Calculated properties

Within r2SCAN+D4, PtHfSe2S2 [P2/m] is found to have a cell volume of 136.4 Å³, a number of atoms in the cell of 6 and a volume per atom of 22.73 Å³.